DFT results

Task: estimate the AM05 result for V5W4 (P-3m1).
Answer: conventional cell volume (Z = 1) 127.5 Å³

Q: What does DFT (PBEsol) give for ordered Ga0.5Al0.5As (P3m1)?
A: The conventional cell volume (4 atoms) is 91.98 Å³.

Task: estimate the PBE+D3(BJ) result for Hf2Mo2Se5Te3 (P3m1).
Answer: conventional cell volume 279.5 Å³, number of formula units Z 1 and volume per atom 23.30 Å³

Task: estimate the r2SCAN meta-GGA result for Rh5Al3 (Cmmm).
Answer: conventional cell volume (Z = 2) 216.3 Å³

Q: What does AM05 give for VTaO4 (P-4m2)?
A: The conventional cell volume (6 atoms) is 58.96 Å³ and the volume per atom is 9.827 Å³.

Q: What does r2SCAN meta-GGA give for Ce2N2Se (P-3m1)?
A: The conventional cell volume is 93.39 Å³ and the number of formula units Z is 1.

Q: What does r²SCAN+D3(BJ) give for WRe2S2Se4 (Cm)?
A: The conventional cell volume (Z = 2) is 354.5 Å³.

Q: What does MACE-MPA-0 (machine-learned potential) give for Al2InGaN2As2 (Cmm2) (remark: doubtful: it relaxed to a cell whose proportions differ from the given one's by over 8%)?
A: The conventional cell volume is 276.5 Å³ and the number of formula units Z is 2.

Task: estimate the r²SCAN+rVV10 result for Cs2PdH4 (P42/mnm).
Answer: conventional cell volume (Z = 2) 329.7 Å³

Task: estimate the rev-vdW-DF2 result for HfZrAl (P63/mmc).
Answer: conventional cell volume 121.3 Å³, number of formula units Z 2 and volume per atom 20.21 Å³

Q: What does PET-MAD-S 1.6+D3(BJ) (machine-learned potential) give for zinc blende ZnS?
A: The conventional cell volume (8 atoms) is 154.1 Å³.

Task: estimate the vdW-DF2 result for YSi2Ge2 (P-3m1).
Answer: conventional cell volume 114.2 Å³ and number of formula units Z 1

Q: What does r²SCANh give for Zn8Ti7VN16 (P1)?
A: The conventional cell volume (Z = 1) is 379.5 Å³.

Q: What does r2SCAN meta-GGA give for CdMg7 (P-6m2)?
A: The conventional cell volume is 176.3 Å³, the number of formula units Z is 1 and the volume per atom is 22.04 Å³.

Q: What does GFN1-xTB (tight binding) give for Ge11C (P3m1)?
A: The conventional cell volume is 268.9 Å³ and the number of formula units Z is 1.

Task: estimate the r2SCAN meta-GGA result for Ti2MoIn (Fm-3m).
Answer: conventional cell volume (16 atoms) 273.8 Å³

Q: What does DFT (PBEsol) give for FePt2Ag (P4/mmm)?
A: The conventional cell volume is 58.21 Å³, the number of atoms in the cell is 4 and the volume per atom is 14.55 Å³.

Task: estimate the revPBE+D3(BJ) result for alpha-quartz SiO2 (P3121).
Answer: conventional cell volume 110.5 Å³ and number of atoms in the cell 9

Q: What does r2SCAN meta-GGA give for Ca4MgIr (F-43m)?
A: The conventional cell volume (Z = 16) is 2894 Å³.

Q: What does r2SCAN meta-GGA give for La2(CN2)NCl (Cmmm)?
A: The conventional cell volume is 511.0 Å³ and the number of formula units Z is 4.

Q: What does DFT-LDA give for TiMo (Cmmm)?
A: The conventional cell volume is 60.05 Å³ and the number of atoms in the cell is 4.

Q: What does r2SCAN meta-GGA give for Y2RuNi3 (R-3m)?
A: The conventional cell volume (hexagonal axes) is 282.2 Å³, the number of formula units Z is 3 and the volume per atom is 15.68 Å³.

Q: What does r²SCAN+rVV10 give for Mg3Nb2O8 (Cmce)?
A: The conventional cell volume is 616.2 Å³ and the number of atoms in the cell is 52.

Q: What does r2SCAN meta-GGA give for FePd3Cu2 (Cmmm)?
A: The conventional cell volume is 322.6 Å³ and the number of formula units Z is 4.

Task: estimate the r²SCAN+rVV10 result for Y2H3S (P4/nmm).
Answer: conventional cell volume (12 atoms) 161.0 Å³

Q: What does vdW-DF2 give for defect chalcopyrite cadmium selenogallate?
A: The conventional cell volume is 407.3 Å³, the number of formula units Z is 2 and the volume per atom is 29.09 Å³.

Q: What does DFT (PBEsol) give for InGaAs2 (P3m1)?
A: The conventional cell volume is 101.8 Å³ and the number of formula units Z is 1.

Q: What does r2SCAN meta-GGA give for Sc2Zr2Tl4C3 (R-3m)?
A: The conventional cell volume (hexagonal axes) is 1263 Å³ and the number of formula units Z is 6.

Task: estimate the PET-MAD-S 1.6+D3(BJ) (machine-learned potential) result for Hf3SnZr4S16 (C2/m).
Answer: conventional cell volume 1089 Å³, number of atoms in the cell 48 and volume per atom 22.69 Å³

Q: What does r2SCAN meta-GGA give for KMgCoH6 (P312)?
A: The conventional cell volume (Z = 1) is 103.9 Å³ and the volume per atom is 11.54 Å³.

Q: What does PET-OMat-S (machine-learned potential) give for beta-brass (CuZn) (Pm-3m)?
A: The conventional cell volume (Z = 1) is 25.92 Å³.

Task: estimate the PET-MAD-S 1.6 (machine-learned potential) result for Ga2F3 (C2/m).
Answer: conventional cell volume (20 atoms) 285.8 Å³